Computed values

| Formula | Space group | System | Functional | Work function [eV] |
|---|---|---|---|---|
| P3PrSi(100) slab | Pna21, orthorhombic | top layer 2 P, then Si | r2SCAN meta-GGA | 4.2 |
| L10 GaTi(001) slab | - | top layer Ga, then Ti | r2SCAN meta-GGA | 4.2 |